Computed values

When MoF2Cl2 (P2/c) (at 4.5 GPa) is calculated with r2SCAN+rVV10, the lowest optical phonon at the zone centre (negative if imaginary) is 85.08 cm⁻¹.
We ran MACE-MPA-0 (machine-learned potential) on La3FeBi (R3m) (+2% biaxial strain in the (0001) plane, other dimensions held) and found that its lowest optical phonon at the zone centre (negative if imaginary) is 26.92 cm⁻¹.
We ran r2SCAN+D4 on Cs2LiTlCl6 (Fm-3m) and found that its lowest optical phonon at the zone centre (negative if imaginary) is 51.33 cm⁻¹, its mean electronic relative permittivity is 3.219, its long-wavelength refractive index (mean over directions) is 1.794 and its birefringence (extraordinary less ordinary index) is 0.000.
We ran MACE-MPA-0 (machine-learned potential) on KNaCdS2 (P2/c) and found that its lowest optical phonon at the zone centre (negative if imaginary) is -99.65 cm⁻¹.
We ran r2SCAN meta-GGA on In5NP3As (Imm2) (-3% uniaxial strain along [100], other dimensions held) and found that its lowest optical phonon at the zone centre (negative if imaginary) is 43.59 cm⁻¹.
When YGe3 (Cmcm) is calculated with HSE03, the lowest optical phonon at the zone centre (negative if imaginary) is 59.69 cm⁻¹.
We ran PET-OMAD-S+D3(BJ) (machine-learned potential) on ZrSnPtS6 (P3m1) (+1.5% shear strain between [1-100] and [0001]) (remark: doubtful: it relaxed to a cell whose proportions differ from the given one's by over 8%) and found that its lowest optical phonon at the zone centre (negative if imaginary) is 36.25 cm⁻¹.
We ran DFT (PBEsol) on In3AlSe6 (R3) (+1.5% biaxial strain in the (0001) plane, other dimensions held) and found that its lowest optical phonon at the zone centre (negative if imaginary) is 50.80 cm⁻¹.
We ran PET-OMat-S (machine-learned potential) on TiNiSi2 (P4/nmm) and found that its lowest optical phonon at the zone centre (negative if imaginary) is 149.7 cm⁻¹.
When GaAl3N4 (P-4m2) (-1% biaxial strain in the (100) plane) is calculated with r2SCAN meta-GGA (remark: doubtful: the pseudopotential, basis or grid may have caused an error), the lowest optical phonon at the zone centre (negative if imaginary) is 185.2 cm⁻¹.
When Fe2CoGe (P4/mmm) is calculated with PET-OMat-S (machine-learned potential), the lowest optical phonon at the zone centre (negative if imaginary) is 150.5 cm⁻¹.
We ran MACE-MPA-0 (machine-learned potential) on TaVGa (Imma) (+0.5% biaxial strain in the (100) plane) and found that its lowest optical phonon at the zone centre (negative if imaginary) is 83.15 cm⁻¹.
We ran GFN1-xTB (tight binding) on Ga4P2AsSb (P3m1) (+2% uniaxial strain along [1-100]) and found that its lowest optical phonon at the zone centre (negative if imaginary) is 29.48 cm⁻¹.
When ScPd5P (P4/mmm) is calculated with HSE06 hybrid DFT, the lowest optical phonon at the zone centre (negative if imaginary) is 89.52 cm⁻¹.
We ran MACE-MPA-0 (machine-learned potential) on ε-Ti2N (P42/mnm) (-1% biaxial strain in the (110) plane) and found that its lowest optical phonon at the zone centre (negative if imaginary) is 94.12 cm⁻¹.
We ran PET-OMAD-S (machine-learned potential) on Zn5S4Te (I-4m2) and found that its lowest optical phonon at the zone centre (negative if imaginary) is 50.19 cm⁻¹, its mean lattice thermal conductivity at 300 K is 11.95 W/(m K), its lattice thermal conductivity across the c axis at 300 K is 14.27 W/(m K) and its mean lattice thermal conductivity at 300 K with a single isotope of each element is 12.56 W/(m K).
We ran HSE06 hybrid DFT on LiScSn2O6 (R3) (-1.2% uniaxial strain along [0001]) and found that its lowest optical phonon at the zone centre (negative if imaginary) is 173.2 cm⁻¹.
When NbW2C2N (Amm2) is calculated with PET-OMat-S (machine-learned potential), the lowest optical phonon at the zone centre (negative if imaginary) is 194.5 cm⁻¹.
When KLiSnS2 (C2/m) (at 3 GPa) is calculated with HSE06 hybrid DFT, the lowest optical phonon at the zone centre (negative if imaginary) is 28.52 cm⁻¹.
We ran optPBE-vdW on Pb2SnS2Se (P3m1) and found that its lowest optical phonon at the zone centre (negative if imaginary) is 33.92 cm⁻¹.
We ran DFT (PBEsol) on BaSb (P-6m2) and found that its lowest optical phonon at the zone centre (negative if imaginary) is 79.88 cm⁻¹.
We ran DFT (PBEsol) on Cd3Hg2Zn2Se7 (R3m) and found that its lowest optical phonon at the zone centre (negative if imaginary) is 16.22 cm⁻¹, its mean lattice thermal conductivity at 300 K is 1.432 W/(m K), its lattice thermal conductivity across the c axis at 300 K is 1.628 W/(m K), its lattice thermal conductivity along the c axis at 300 K is 1.039 W/(m K) and its mean lattice thermal conductivity at 300 K with a single isotope of each element is 1.448 W/(m K).
When Ba3CaTe4 (Cmmm) (-1% biaxial strain in the (001) plane) is calculated with DFT (PBEsol), the lowest optical phonon at the zone centre (negative if imaginary) is 39.73 cm⁻¹, the mean electronic relative permittivity is 6.537 and the long-wavelength refractive index (mean over directions) is 2.557.
When In5AlP4Sb2 (P3m1) (-0.75% uniaxial strain along [1-100]) is calculated with SevenNet-l3i5 (machine-learned potential), the lowest optical phonon at the zone centre (negative if imaginary) is 20.86 cm⁻¹.